compound  space group  case  method  result
C₃₆H₂₆Cl₂N₂O₈  P1̄  -  r²SCAN+rVV10  mean Bader effective charge Q_B of C 0.24 e; mean Bader effective charge Q_B of H 0.18 e; mean Bader effective charge Q_B of O -1.25 e; mean Bader effective charge Q_B of N -1.38 e; mean Bader effective charge Q_B of Cl -0.26 e
Sc2CoIr  P4/mmm  -  r2SCAN  Sc 3d partial density of states at the Fermi level per eV per Sc atom 0.18; Co 3d partial density of states at the Fermi level per eV per Co atom 0.11; Ir 5d partial density of states at the Fermi level per eV per Ir atom 0.12
ordered MgRh₂Sn₀.₅Ge₀.₅  P4/mmm  -  r2SCAN  real permittivity ε′ at 633 nm 3.0; ε_2 at 633 nm 16
Cl2 I1 Pu1  Cmcm  -  HSE06  calculated E_g 2.4 eV
Cl1 F1 I1 La1  R3m  +1.5% biaxial strain in the (0001) plane  PBEsol+D3  calculated lowest direct band-gap energy E_dir 3.051 eV
Sr₂Ni₉Ga intermetallic  Cmmm  -  r2SCAN  calculated E_g 0.0 eV
strontium nickel fluoride Sr₂NiF₆  P4₂/mnm  -  HSE06  calculated E_g 6.4 eV
iridium germanide IrGe  Pnma  -  MS-B86bl  DOS near E_F (about ±0.4 eV) 0.505 states/eV per atom
Ag3 Ge1 S2 Se2  C2  -  r2SCAN  average on-site force constant of Ag 54 N/m; average on-site force constant of Ge 191 N/m; average on-site force constant of Se 111 N/m; average on-site force constant of S 123 N/m
MnP-type ZrTe  -  at 3 GPa  r2SCAN  maximum distance from Te to its first-shell neighbors 3.048 Å; volume change -3.043 %
HgP2  Pna21  (100) surface, ending in Hg over P, from the bulk band edges  r2SCAN  valence band maximum below the vacuum level 4.9 eV
Ni₅Rh₆Ir intermetallic  Cmmm  -  r2SCAN  Ni 3d partial density of states at the Fermi level per eV per Ni atom 0.95; Rh 4d partial density of states at the Fermi level per eV per Rh atom 1.10; Ir 5d partial density of states at the Fermi level per eV per Ir atom 1.04